First-principles data

## Fe2VO4 (C2/m)
r2SCAN+U results
volume of the conventional unit cell: 301.0 Å³
number of formula units Z: 4

## orthorhombic LaCo2Pt3 (Cmmm)
SevenNet-0 (machine-learned potential) results
volume of the conventional unit cell (Z = 2): 209.9 Å³
volume per atom: 17.49 Å³

## tetragonal Hf2MnZn (P4/mmm)
DFT-r2SCAN results
volume of the conventional unit cell (4 atoms): 67.00 Å³

## KAuH2 (R-3m)
DFT-PBEsol results
volume of the conventional unit cell (hexagonal axes): 250.8 Å³
number of formula units Z: 3

## rhombohedral In2Al2PSb3 (R3m)
DFT-PBEsol results
volume of the conventional unit cell (hexagonal axes): 705.5 Å³
number of formula units Z: 3

## orthorhombic YAu3Ga2 (Imma)
DFT-r2SCAN results
volume of the conventional unit cell: 461.5 Å³
number of formula units Z: 4

## cubic U3P2Te2 (I213)
DFT-PBE results
volume of the conventional unit cell (28 atoms): 672.8 Å³

## Mg2Fe2OF6 (Fd-3m)
PBE+U results
volume of the conventional unit cell (88 atoms): 1038 Å³